tetradymite-type Hf2PTe2 (R-3m) / r2SCAN+rVV10 / layer exfoliation energy: 22.0 meV/Å² / monolayer ionization potential: 5.02 eV / net sheet magnetisation of a free-standing layer: 0 μB per nm² / calculated E_g(monolayer) − E_g(bulk): 0.00 eV / vacuum level difference across the freestanding monolayer: 0.00 eV
Ac2BiI2 (R-3m) / optB86b-vdW / layer exfoliation energy: 14.5 meV/Å²